orthorhombic Li2Si2O5 in No. 37
functional: r2SCAN
remark: signs depend on the cell's orientation
33 component of the linear electro-optic tensor r: -0.83 pm/V
13 component of the linear electro-optic tensor r: 0.33 pm/V
51 component of the linear electro-optic tensor r: 0.30 pm/V
42 component of the linear electro-optic tensor r: 0.08 pm/V
23 component of the linear electro-optic tensor r: 0.07 pm/V

monoclinic TeO2 in No. 5
functional: r2SCAN
remark: signs depend on the cell's orientation
12 component of the linear electro-optic tensor r: -2.99 pm/V
52 component of the linear electro-optic tensor r: -1.97 pm/V

monoclinic Mg3TeSe2 in No. 9
functional: r²SCAN and r²SCAN+rVV10
remark: signs depend on the cell's orientation
33 component of the linear electro-optic tensor r: 0.54 pm/V
11 component of the linear electro-optic tensor r: -0.34 pm/V
62 component of the linear electro-optic tensor r: 0.29 pm/V
21 component of the linear electro-optic tensor r: 0.28 pm/V
42 component of the linear electro-optic tensor r: -0.25 pm/V
51 component of the linear electro-optic tensor r: -0.22 pm/V

triclinic MgGa2TeSe3 in No. 1
functional: r²SCAN and r²SCAN+rVV10
remark: signs depend on the cell's orientation
51 component of the linear electro-optic tensor r: 0.80 pm/V
42 component of the linear electro-optic tensor r: -0.77 pm/V
13 component of the linear electro-optic tensor r: 0.73 pm/V
31 component of the linear electro-optic tensor r: -0.70 pm/V
43 component of the linear electro-optic tensor r: 0.66 pm/V
32 component of the linear electro-optic tensor r: 0.64 pm/V

ramanite-(Rb) (RbB5O6(OH)4·2H2O)
functional: r²SCAN and r²SCAN+rVV10
remark: signs depend on the cell's orientation
42 component of the linear electro-optic tensor r: -1.03 pm/V
23 component of the linear electro-optic tensor r: -0.82 pm/V
33 component of the linear electro-optic tensor r: 0.74 pm/V
51 component of the linear electro-optic tensor r: 0.14 pm/V
13 component of the linear electro-optic tensor r: 0.09 pm/V

Mg2TeSe in P3m1
functional: r²SCAN and r²SCAN+rVV10
remark: signs depend on the cell's orientation
33 component of the linear electro-optic tensor r: -0.96 pm/V
13 component of the linear electro-optic tensor r: -0.29 pm/V
22 component of the linear electro-optic tensor r: 0.21 pm/V
51 component of the linear electro-optic tensor r: -0.16 pm/V

BIBO (BiB3O6)
functional: r2SCAN
remark: signs depend on the cell's orientation
52 component of the linear electro-optic tensor r: 1.28 pm/V
43 component of the linear electro-optic tensor r: -1.24 pm/V

orthorhombic KGeON in No. 29
functional: r2SCAN
remark: signs depend on the cell's orientation
33 component of the linear electro-optic tensor r: -0.78 pm/V
13 component of the linear electro-optic tensor r: 0.71 pm/V
51 component of the linear electro-optic tensor r: 0.51 pm/V
23 component of the linear electro-optic tensor r: 0.42 pm/V
42 component of the linear electro-optic tensor r: 0.40 pm/V

hexagonal LaF3 in No. 185
functional: r2SCAN
remark: signs depend on the cell's orientation
33 component of the linear electro-optic tensor r: -0.50 pm/V
51 component of the linear electro-optic tensor r: -0.38 pm/V
13 component of the linear electro-optic tensor r: -0.26 pm/V

cubic ordered In0.25Al0.75P in No. 215
functional: r2SCAN
remark: signs depend on the cell's orientation
41 component of the linear electro-optic tensor r: -1.21 pm/V

rhombohedral Ca2YBiO6 in No. 146
functional: r2SCAN
remark: signs depend on the cell's orientation
33 component of the linear electro-optic tensor r: 2.75 pm/V
22 component of the linear electro-optic tensor r: -2.35 pm/V
13 component of the linear electro-optic tensor r: -2.21 pm/V
51 component of the linear electro-optic tensor r: -1.18 pm/V
11 component of the linear electro-optic tensor r: -0.57 pm/V
41 component of the linear electro-optic tensor r: 0.23 pm/V

monoclinic Zn2P2S7 in No. 5
functional: r2SCAN
remark: signs depend on the cell's orientation
12 component of the linear electro-optic tensor r: 3.95 pm/V
61 component of the linear electro-optic tensor r: 3.83 pm/V
32 component of the linear electro-optic tensor r: -2.76 pm/V
43 component of the linear electro-optic tensor r: -2.48 pm/V
63 component of the linear electro-optic tensor r: -1.27 pm/V
22 component of the linear electro-optic tensor r: 1.24 pm/V